First-principles data

1. OsY (#194): MACE-MPA-0 (machine-learned potential) lowest q = 0 optical phonon frequency ν$_{opt}$ (minus sign if imaginary) 61.54 cm-1
2. KNaAsSe3 (Cmcm): r2SCAN+rVV10 band center ε_4p − E$_{F}$ of occupied Se states -2.10 eV
3. LuPt$_{2}$Si$_{2}$ (#139), (101) facet: DFT-r2SCAN surface energy σ 1.39 J/m^2
4. Ge$_{3}$Ru$_{7}$Si (#187): MACE-MPA-0 (machine-learned potential) average volume per atom 14.7 Å3/atom
5. Ti2GaN (P63/mmc): DFT-r2SCAN mean CLTE (100 K) 3.7 ppm/°C, mean CLTE (200 K) 6.7 ppm/°C, mean CLTE (300 K) 8.0 ppm/°C, mean CLTE (400 K) 8.7 ppm/°C, mean CLTE (500 K) 9.1 ppm/°C, mean CLTE (700 K) 9.5 ppm/°C
6. MoNTa (#129), rhenium dopant on a tantalum site, on 1 of 8 sublattice sites: optB88-vdW (remark: doubtful: it includes the strain energy of another functional's geometry) ΔE$_{sub}$ 3.35 eV
7. rhombohedral BaGeF$_{6}$(11$\bar{2}$0)/hexagonal MoSe$_{2}$(0001) junction: r2SCAN+rVV10 work of separation per unit area 0.257 J/m^2, shortest distance across the interface 3.05 Å, interfacial dipole -0.0379 eV
8. AuSn$_{2}$ (#61), Au 4f XPS peak, reference: gold, in space group 225: DFT-r2SCAN BE relative to E$_{F}$ 84.99 eV, binding energy shift ΔE$_{B}$ 0.99 eV, initial-state shift 1.02 eV, screening contribution to ΔE$_{B}$ -0.03 eV